* WNb3 [P4/mmm]: r2SCAN meta-GGA lowest optical phonon at the zone centre (negative if imaginary) 107.6 cm⁻¹
* tetragonal As$_{2}$Be$_{2}$LiNa [P4/nmm]: r²SCAN+rVV10 net moment 0.00 μB per atom